Computed values

| compound | symmetry | functional | result | lab value |
|---|---|---|---|---|
| tetragonal PbTiO$_{3}$ | - | r²SCANh | calculated lowest direct bandgap 3.99 eV; crystal density 7.64 g/cm³; energy above the convex hull of competing phases -22 meV/atom | density = 7.999 g/cm³ (tetragonal, single crystal) |
| Hg$_{2}$P$_{2}$Se$_{6}$ | #12 | HSE06 hybrid DFT | calculated lowest direct bandgap 1.32 eV | - |